According to r²SCAN, ordered In0.5Ga0.5F3 in P-31c, no. 163 has a total (electronic + ionic) dielectric constant of 6.2.